PET-MAD-S 1.6 (machine-learned potential) predicts that SnTe (I4/mmm) has a conventional cell volume of 268.9 Å³, a number of formula units Z of 4 and a volume per atom of 33.61 Å³.
vdW-DF3-opt2 predicts that BO₂Rb (R3̄c, no. 167) has a conventional cell volume (hexagonal axes, 72 atoms) of 1137 Å³.
r2SCAN+rVV10 gives HfInBi2 (R-3m) a conventional cell volume (hexagonal axes) of 338.6 Å³, a number of atoms in the cell of 12 and a volume per atom of 28.22 Å³.
CHGNet 0.3.0+D3(BJ) (machine-learned potential) gives ClOY (P4/nmm, no. 129) a conventional cell volume of 100.7 Å³, a number of atoms in the cell of 6 and a volume per atom of 16.78 Å³.